First-principles data

Zn$_{2}$BaSi$_{2}$ (I4/mmm)
functional: DFT (r2SCAN)
thermal pressure at 300 K (a): 3.2 MPa/K
thermal pressure at 300 K (b): 3.2 MPa/K
thermal pressure at 300 K (c): 2.7 MPa/K

niobium subcarbide (Nb$_{2}$C) (P$\bar{3}$m1)
functional: DFT (r2SCAN)
thermal pressure at 300 K (a): 3.4 MPa/K
thermal pressure at 300 K (b): 3.4 MPa/K
thermal pressure at 300 K (c): 2.8 MPa/K